Simulation summary

compound, space group, case, theory, result
half-Heusler TiIrSb, F-43m, element: Sb, "PBEsol, harmonic", "ω_upper/ω_lower for the first phonon band gap (PBEsol, 1 if none) 1.1; PBEsol zero-point energy 33.6 meV atom⁻¹; harmonic lattice entropy at 298 K from PBEsol phonons 94.5 J/(mol K); mean vibration frequency ⟨ω⟩ of antimony atoms with the PBEsol functional 165 1/cm; Sb-sublattice mean force constant with the PBEsol functional 216 N/m; PBEsol rms displacement of Sb along one axis at 0 K 0.0314 angstrom"
ZrIn₃N₄, Pm3̄m, -, PET-OMAD-S (machine-learned potential), linear CTE α_avg (300 K) 15.87 10⁻⁶/K; Grüneisen γ(300 K) 2.929; isobaric heat capacity at 300 K 178.48 J/(mol K); third-law entropy at 298.15 K 195.04 J/(mol K)
La₂NiN, Cmcm, -, "PBEsol, harmonic", "ω_upper/ω_lower for the first phonon band gap (PBEsol, 1 if none) 1.07; PBEsol zero-point energy 28.6 meV atom⁻¹; harmonic lattice entropy at 298 K from PBEsol phonons 146.8 J/(mol K); isochoric heat capacity at T = 298 K from harmonic lattice dynamics (DFT-PBEsol) 94.4 J/(mol K)"
Tl₂DyCuTe₃, R3m, element: Cu, "PBEsol, harmonic", "ω_upper/ω_lower for the first phonon band gap (PBEsol, 1 if none) 1.09; PBEsol zero-point energy 15.5 meV atom⁻¹; harmonic lattice entropy at 298 K from PBEsol phonons 364.7 J/(mol K); isochoric heat capacity at T = 298 K from harmonic lattice dynamics (DFT-PBEsol) 171.5 J/(mol K); mean vibration frequency ⟨ω⟩ of copper atoms with the PBEsol functional 121 1/cm; PBEsol rms displacement of Cu along one axis at 298 K 0.152 angstrom"